Computed values

formula; symmetry; system; method; remark; result; observed
NpO2F2 (neptunyl fluoride); R-3m; -; r²SCAN+rVV10 and HSE06; -; maximum polar LO phonon wavenumber 1071 cm^-1; -
Rb2HgPtBr6; Fm-3m; -; r²SCAN+rVV10; -; "unscreened plasma frequency 1.03 eV; rms Fermi velocity ⟨v_F²⟩^(1/2) 4.75 ×10⁵ m/s; product of electrical resistivity ρ and carrier mean free path λ 277 ×10⁻¹⁶ Ω m²"; -
MgNiAu6; P4/mmm; -; r2SCAN; -; "electron occupation of the 3d subshell per nickel atom 9.0; barycentre of the filled part of the Ni 3d band referenced to the Fermi energy -0.81 eV; electron occupation of the 5d subshell per gold atom 9.8; barycentre of the filled part of the Au 5d band referenced to the Fermi energy -4.68 eV"; -
NpP2ClO8; C2/m; -; r2SCAN; -; "electron density-of-states effective mass 14 m0; effective density of states in the conduction band at 300 K 1.4e+21 per cm³; energy of the next same-spin conduction band above the lowest conduction band 0.04 eV; hole mass 5.8 m0; density of states effective mass of holes 6.8 m0; VB effective density of states at 300 K 4.4e+20 per cm³"; -
Ca5ScZn6; Cmmm; -; r2SCAN; -; "reflectance at a wavelength of 450 nm 52 %; reflectance at a wavelength of 550 nm 49 %; reflectance at a wavelength of 633 nm 50 %; reflectance at a wavelength of 650 nm 52 %"; -
YAu3In; Pmmn; -; r2SCAN; -; computed band gap with SOC 0.00 eV; -
BaPd3Sb4; Cmcm; (100) facet; r2SCAN; -; specific surface energy 0.5 J/m²; -
Ca2LaNbO6; Pc; Mo-on-Nb substitution (MoNb), 1 in 4; r2SCAN; -; "computed maximum gap around the Fermi energy 2.385 eV; computed E_gap (HOMO-LUMO) 0.574 eV"; -
Li4Pt9H27; P-3m1; -; r2SCAN; -; volume per atom 9 Å3/atom; -
pyrochlore cadmium pyroantimonate; -; at 600 K; r2SCAN; -; "cubic force at classical thermal amplitudes (% of harmonic) 19; four-phonon percentage of the total scattering rate of heat-carrying phonons 20; percentage of κ_lat carried by phonon coherences 21"; -
ScInCl6; C2; -; r²SCAN+rVV10 shifted to the HSE06 gap; -; "energy at which direct absorption first reaches 1 per micrometre 4.95 eV; computed blueshift of the absorption onset from the bandgap 0.11 eV; energy at which direct absorption first reaches 10 per micrometre 5.03 eV; α_dir(589 nm) 0.00 per μm; η_max of an ideal 0.5 μm thick solar cell (direct transitions only) 0.0 %"; -
Cs2SrOsO6; Fm-3m; on the lattice of Rb2SrOsO6; r2SCAN; -; "lowest optical phonon frequency at Γ (imaginary shown as negative) 95.00 cm^-1; mean clamped-ion dielectric constant 4.264; polarization-averaged long-wavelength refractive index 2.065; n_e − n_o 0.000"; -
SrPt2Bi2; P21/m; -; r²SCAN+rVV10; -; "unscreened plasma frequency 3.42 eV; rms Fermi velocity ⟨v_F²⟩^(1/2) 5.18 ×10⁵ m/s; product of electrical resistivity ρ and carrier mean free path λ 23.3 ×10⁻¹⁶ Ω m²; plasma frequency along the direction where it is lowest 2.45 eV; largest intraband plasma frequency 3.99 eV; product of bulk resistivity and mean free path (ρ_0λ) along the optimal axis 18.1 ×10⁻¹⁶ Ω m²"; -
CaMn2PN; Cmcm; at 300 K; r2SCAN; -; "κ_L along a in a single 100 nm grain 7.0 W m-1 K-1; intragrain lattice thermal conductivity along b for a grain size of 100 nm 6.1 W m-1 K-1; intragrain lattice thermal conductivity along c for a grain size of 100 nm 8.4 W m-1 K-1"; -
NiN2O2F4; P-1; -; r²SCAN+rVV10; -; volume per atom 12 Å3/atom; -
Ba5Cu2; C2/c; -; r2SCAN; -; "average Bader charge of Ba 0.66 e; average Bader charge of Cu -1.65 e"; -
YbCu2Si2; I4/mmm; -; r2SCAN; -; "mean Bader atomic volume of ytterbium 15.0 Å3; mean Bader atomic volume of copper 14.0 Å3; mean Bader atomic volume of silicon 17.3 Å3"; -
ErNiGa4; Cmcm; -; r2SCAN; -; "real dielectric function ε_1(633 nm) -3.2; imaginary part of the dielectric constant at a wavelength of 633 nm 28"; -
Sr2SnI6; R-3m; -; LDA; without LO-TO splitting; maximum zone-center phonon frequency (no LO-TO splitting) 169 cm^-1; -
Cs2RbAs2Cl9; P-3m1; -; r²SCAN+rVV10; -; splitting of the top two valence bands 1.20 eV; -
In2Te3 (indium(III) telluride); F-43m; -; BEEF-vdW; -; heat of formation -0.3 eV per atom; In2Te3 (cubic, F-43m): formation enthalpy -191.6 kJ/mol (298 K)
Ba2GeO4 (barium orthogermanate); P21/c; -; HSE06; -; "high-frequency dielectric constant 3.32; RI 1.82; n_max − n_min 0.042; normal-incidence reflectivity from ε_∞ 0.085; electronic dipole polarizability 12.4 Å³ per formula unit"; Ba2GeO4 (orthorhombic, Pnma): refractive index 1.83 (at 589 nm, least principal value)
ordered Ga0.5Al0.5Sb; I-42d; -; r2SCAN; -; "density 4.843 g/cc; mean nearest-neighbor separation 2.662 Å; a-axis lattice constant 6.156 Å; c-axis length 12.31 Å; average nearest-neighbor distance around Sb (CN = 4) 2.666 Å"; -
Ti3Mn4P4; Immm; -; r2SCAN; -; "largest spin magnetic moment in an atom-centered sphere 2.35 Bohr magnetons; average spin splitting in the highest 1 eV of occupied states 0.081 eV; mean spin splitting ⟨ΔE_s⟩ of the empty bands (lowest 1 eV) 0.082 eV; largest transport spin polarization 9 %; stabilization energy of the best altermagnetic state over the best competing magnetic state 26 meV per magnetic atom"; -